Calculated properties

- Rb3Pb2US6 (C2/m): r2SCAN+rVV10 electrons per atom (filled shells, U 5f) 2.8, band centre from the valence band top (filled shells, U 5f) -0.76 eV, electrons per atom (filled shells, S 3p) 4.7, band centre from the valence band top (filled shells, S 3p) -1.81 eV
- FeAu7 (Fm-3m): DFT (PBEsol) (remark: not the ground state) volume 16.6 Å³ per atom